Formula; Symmetry; Functional; Result
AlV2Re; Fm-3m, No. 225; LDA; cell volume (16 atoms) 213.5 Å³
InAlO3; R3c, No. 161; MACE-MPA-0+D3(BJ) (machine-learned potential); cell volume (hexagonal axes, 30 atoms) 309.7 Å³
ZnO; F-43m, No. 216; r²SCAN; cell volume (Z = 4) 95.00 Å³
RbCo2Sb2; I4/mmm, No. 139; r²SCAN; "cell volume 257.6 Å³; number of formula units Z 2"
Zr2TaSn; Cmcm, No. 63; MACE-MPA-0 (machine-learned potential); "cell volume 334.4 Å³; number of formula units Z 4"
MgMnF4; I41md, No. 109; r²SCAN+U+rVV10; "cell volume 285.1 Å³; number of formula units Z 4; volume per atom 11.88 Å³"
SiPb; I-4m2; PET-OMat-S (machine-learned potential); "cell volume (4 atoms) 98.13 Å³; volume per atom 24.53 Å³"
CoSi2; I4/mcm, No. 140; HSEsol; "cell volume (12 atoms) 137.7 Å³; volume per atom 11.48 Å³"
Co4NiIr5; P2/m, No. 10; r²SCAN; cell volume (10 atoms) 127.7 Å³
MgZnO2; R-3m, No. 166; r²SCAN; "cell volume (hexagonal axes) 144.6 Å³; number of atoms in the cell 12; volume per atom 12.05 Å³"
Ca5Si4B30; Cmmm, No. 65; r²SCAN; "cell volume 1750 Å³; number of formula units Z 4; volume per atom 11.22 Å³"
CoPt2Ni; C2/m, No. 12; EAM (force field); "cell volume 102.3 Å³; number of atoms in the cell 8"
MgSb2O6; P-31m, No. 162; r²SCAN; "cell volume 105.1 Å³; number of atoms in the cell 9"
Pd3Se2S4; C2/c, No. 15; r²SCAN; "cell volume 814.3 Å³; number of formula units Z 4"
Mg4InGaBi2N8; Pm, No. 6; r²SCAN; cell volume (16 atoms) 225.0 Å³
Rb2InBr3; C2/c, No. 15; r²SCAN+rVV10; cell volume (Z = 4) 913.2 Å³